DFT results

NaPb2IrO6 (R3) by r2SCAN => energy above hull 38 meV/atom, cohesive energy 4.25 eV/atom, states at Fermi level 0.23 per eV per atom, unenhanced Sommerfeld coefficient 5.4 mJ/(mol K²), density 8.76 g/cm³, formation energy with spin-orbit coupling -1.113 eV/atom
MgZr(PO4)2·4H2O (P-1) by r2SCAN => isochoric heat capacity (50 K) 46 J/(mol K), isochoric heat capacity (100 K) 130 J/(mol K), isochoric heat capacity (200 K) 254 J/(mol K), isochoric heat capacity (298 K) 331 J/(mol K), isochoric heat capacity (600 K) 446 J/(mol K), isochoric heat capacity (1000 K) 506 J/(mol K)
Hf₂Fe₃Sn (No. 194) by PBEsol+DMFT => electronic heat capacity coefficient γ 81.00 mJ/(mol K²)
Ca₂Pt₃Si (No. 166) by r2SCAN => energy above hull 5 meV/atom, cohesive energy 5.38 eV/atom, states at Fermi level 0.44 per eV per atom, unenhanced Sommerfeld coefficient 6.30 mJ/(mol K²), density 10.72 g/cm³, formation energy with spin-orbit coupling -1.041 eV/atom
Hf2CoN2 (I4/mmm) by PBEsol+DMFT => electronic heat capacity coefficient γ 7.255 mJ/(mol K²)
La₂Pt₄Ga₃ (No. 64) by r2SCAN => energy above hull 46 meV/atom, cohesive energy 5.39 eV/atom, states at Fermi level 0.50 per eV per atom, unenhanced Sommerfeld coefficient 10.53 mJ/(mol K²), density 12.23 g/cm³, formation energy with spin-orbit coupling -1.024 eV/atom
AlIrO4 (I41md) by r2SCAN => energy above hull 0.0 meV/atom, cohesive energy 5.56 eV/atom, states at Fermi level 0.19 per eV per atom, unenhanced Sommerfeld coefficient 2.64 mJ/(mol K²), density 8.05 g/cm³, formation energy with spin-orbit coupling -1.898 eV/atom
CuTh₂(PO₄)₃ (No. 15) by r2SCAN => isochoric heat capacity (50 K) 65 J/(mol K), isochoric heat capacity (100 K) 146 J/(mol K), isochoric heat capacity (200 K) 243 J/(mol K), isochoric heat capacity (298 K) 304 J/(mol K), isochoric heat capacity (600 K) 392 J/(mol K), isochoric heat capacity (1000 K) 425 J/(mol K)
Ca₅YMg₄ (No. 47) by r2SCAN => energy above hull 56 meV/atom, cohesive energy 2.16 eV/atom, states at Fermi level 0.82 per eV per atom, unenhanced Sommerfeld coefficient 19.3 mJ/(mol K²), density 1.97 g/cm³
NbHfCN (No. 160) by PBEsol+DMFT => electronic heat capacity coefficient γ 3.484 mJ/(mol K²)
CuPtF₆ (No. 9) by r2SCAN => isochoric heat capacity (50 K) 31.2 J/(mol K), isochoric heat capacity (100 K) 78.4 J/(mol K), isochoric heat capacity (200 K) 136.0 J/(mol K), isochoric heat capacity (298 K) 163.2 J/(mol K), isochoric heat capacity (600 K) 188.8 J/(mol K), isochoric heat capacity (1000 K) 195.2 J/(mol K)
Ba2CaCrO6 (Fm-3m) by r2SCAN => isochoric heat capacity (50 K) 50 J/(mol K), isochoric heat capacity (100 K) 106 J/(mol K), isochoric heat capacity (200 K) 173 J/(mol K), isochoric heat capacity (298 K) 206 J/(mol K), isochoric heat capacity (600 K) 236 J/(mol K), isochoric heat capacity (1000 K) 244 J/(mol K)
Nb₂Co₄AlGa (No. 123), P4/mmm configuration, 100% heteroatomic pairs by PBEsol+DMFT => electronic heat capacity coefficient γ 55.192 mJ/(mol K²)
SrMg₂IrGa (No. 123) by r2SCAN => energy above hull 35 meV/atom, cohesive energy 3.44 eV/atom, states at Fermi level 0.31 per eV per atom, unenhanced Sommerfeld coefficient 3.65 mJ/(mol K²), density 5.45 g/cm³, formation energy with spin-orbit coupling -0.400 eV/atom
amorphous 97.4HfO₂–2.6Al₂O₃ (mol%) by r²SCAN+rVV10 (remark: a learned potential made the glass) => vibrational entropy at 300 K 2.41 k_B per atom, zero-point energy 68.5 meV/atom
RuPt (No. 123) by PBEsol+DMFT => electronic heat capacity coefficient γ 7.434 mJ/(mol K²)